When aluminum tantalate (AlTaO4) (space group P-4m2) (pressure: 4.5 GPa) is calculated with DFT (PBEsol) (remark: doubtful), the directionally averaged hole effective mass (harmonic mean) is 1.031 m₀.
We ran DFT (PBE) on Ag3LiBr4 (space group Pm-3m) and found that its directionally averaged hole effective mass (harmonic mean) is 0.574 m₀.
When AlIn3N4 (space group R-3m) is calculated with r2SCAN meta-GGA (remark: doubtful), the directionally averaged hole effective mass (harmonic mean) is 0.649 m₀.
When Ge5SiN8 (space group F-43m) (+1.5% strain applied along the [111] axis) is calculated with PBE+D3(BJ) (remark: doubtful), the directionally averaged hole effective mass (harmonic mean) is 0.724 m₀.
When zincblende gallium arsenide (space group F-43m) is calculated with PBE+D2, the directionally averaged hole effective mass (harmonic mean) is 0.089 m₀. As measured, GaAs (F-43m) has a hole mass of 0.45 m_e (zincblende).
We ran DFT (PBE) on HfMg4SiO8 (space group C2/m) (under uniaxial strain of +2% in the [010] direction, other dimensions fixed) (remark: doubtful) and found that its directionally averaged hole effective mass (harmonic mean) is 3.985 m₀.
We ran DFT-LDA on BeZnS2 (space group P3m1) and found that its directionally averaged hole effective mass (harmonic mean) is 0.536 m₀.
When O3-sodium cobalt oxide (-0.5% biaxial strain parallel to (0001)) is calculated with DFT (PBEsol) (remark: doubtful), the directionally averaged hole effective mass (harmonic mean) is 3.528 m₀.
When cubic antiperovskite Ca3NBi is calculated with DFT (PBEsol), the directionally averaged hole effective mass (harmonic mean) is 0.104 m₀, the Voigt–Reuss–Hill shear modulus is 50.86 GPa, the aggregate Young's modulus Y (VRH) is 118.5 GPa, the single-crystal elastic constant C11 is 125.9 GPa, the single-crystal elastic constant C12 is 25.62 GPa and the single-crystal elastic constant C44 is 51.35 GPa.
We ran LAK on In5P4As (space group R3m) (+2.25% shear strain between [0001] and [1-100]) and found that its directionally averaged hole effective mass (harmonic mean) is 0.198 m₀, its total energy per atom referenced to zero strain is 1.227 meV atom⁻¹ and its shear stress component is 0.642 GPa.
When ZnHgS2 (space group P3m1) (pressure: 1 GPa) is calculated with DFT-LDA, the directionally averaged hole effective mass (harmonic mean) is 0.157 m₀.
We ran DFT (PBEsol) on InGa3O6 (space group Cm) (+1% biaxial strain in the (010) plane) and found that its directionally averaged hole effective mass (harmonic mean) is 3.362 m₀, its total energy per atom referenced to zero strain is 1.897 meV atom⁻¹ and its mean in-plane stress (negative in compression) is 2.912 GPa.
When Al2Ga3InP6 (space group Cm) is calculated with WC, the directionally averaged hole effective mass (harmonic mean) is 0.310 m₀.
We ran optB86b-vdW on Ti2PbBaO6 (space group I4mm) (remark: doubtful) and found that its directionally averaged hole effective mass (harmonic mean) is 1.525 m₀.
We ran r2SCAN meta-GGA on defect chalcopyrite mercury thiogallate (space group I-4) and found that its directionally averaged hole effective mass (harmonic mean) is 0.433 m₀.
When zincblende gallium phosphide (pressure: 2 GPa) is calculated with WC, the directionally averaged hole effective mass (harmonic mean) is 0.212 m₀. Experiment gives GaP (sphalerite, F-43m) at ambient pressure a hole mass of 0.67 m_e.
We ran DFT-LDA on Li4HI3 (space group Pm-3m) and found that its directionally averaged hole effective mass (harmonic mean) is 1.125 m₀, its Voigt–Reuss–Hill shear modulus is 17.81 GPa, its aggregate Young's modulus Y (VRH) is 43.37 GPa, its highest Gamma-point phonon wavenumber of the calculated cell is 344.1 cm-1, its ν_H is 0.217 and its polycrystalline longitudinal sound velocity is 3.580 km/s.
When ceria (CeO2) (space group Fm-3m) (+2.25% biaxial strain parallel to (001)) is calculated with DFT-LDA, the directionally averaged hole effective mass (harmonic mean) is 1.440 m₀.
We ran optB88-vdW on cubic BAs (space group F-43m) (-0.8% biaxial strain in the (111) plane) and found that its directionally averaged hole effective mass (harmonic mean) is 0.240 m₀, its total energy per atom referenced to zero strain is 1.962 meV atom⁻¹ and its mean in-plane stress (negative in compression) is -2.849 GPa.
We ran DFT-LDA on AlGaSc2O6 (space group P-6m2) and found that its directionally averaged hole effective mass (harmonic mean) is 1.105 m₀.
We ran GLLB-SC on HgCdS2 (space group R3m) (using the MgHgS2 cell parameters) and found that its directionally averaged hole effective mass (harmonic mean) is 0.231 m₀.
We ran DFT-LDA on AlScN2 (space group Pna21) (-2.25% biaxial strain parallel to (100)) and found that its directionally averaged hole effective mass (harmonic mean) is 0.653 m₀.
We ran DFT (PBEsol) on 3C-silicon carbide (sheared by +1.8% between the [001] and [110] axes) and found that its directionally averaged hole effective mass (harmonic mean) is 0.512 m₀, its total energy per atom referenced to zero strain is 2.550 meV atom⁻¹ and its shear stress component is 4.387 GPa. Experiment gives unstrained SiC (3C, F-43m) a hole mass of 0.45 m_e.
We ran DFT (PBE) on rutile magnesium fluoride (pressure: 4 GPa) and found that its directionally averaged hole effective mass (harmonic mean) is 3.073 m₀.
We ran DFT-LDA on ZrSiO4 (space group Amm2) (remark: doubtful) and found that its directionally averaged hole effective mass (harmonic mean) is 2.264 m₀.
When α-calcium fluoride (pressure: 4 GPa) is calculated with PBE+D3(BJ), the directionally averaged hole effective mass (harmonic mean) is 1.891 m₀.
When sphalerite (zinc sulfide) (pressure: 9 GPa) is calculated with PBEsol+D3, the directionally averaged hole effective mass (harmonic mean) is 0.368 m₀. Experiment gives ZnS (zincblende, F-43m) at ambient pressure a hole mass of 0.59 m_e (300 K).
When Ba4TeSe3 (space group Pm-3m) is calculated with DFT (PBEsol), the directionally averaged hole effective mass (harmonic mean) is 0.408 m₀, the Voigt–Reuss–Hill shear modulus is 21.22 GPa, the aggregate Young's modulus Y (VRH) is 53.54 GPa, the highest Gamma-point phonon wavenumber of the calculated cell is 133.2 cm-1, the mixing enthalpy with respect to Fm-3m BaSe and Fm-3m BaTe is 28.48 meV atom⁻¹ and the ν_H is 0.262.
We ran RPBE+D3 on K4Cl3Br (space group R-3m) (+3% biaxial strain in the (0001) plane) and found that its directionally averaged hole effective mass (harmonic mean) is 2.622 m₀.
We ran DFT-LDA on Li2ZrN2 (space group P-3m1) (+0.8% biaxial strain in the (0001) plane) and found that its directionally averaged hole effective mass (harmonic mean) is 0.492 m₀, its total energy per atom referenced to zero strain is 1.397 meV atom⁻¹ and its mean in-plane stress (negative in compression) is 3.299 GPa.
We ran revPBE+D3(BJ) on Li4PCl (space group R-3m) (remark: doubtful) and found that its directionally averaged hole effective mass (harmonic mean) is 0.530 m₀.
We ran DFT (PBE) on AlBN2 (space group P3m1) and found that its directionally averaged hole effective mass (harmonic mean) is 0.807 m₀.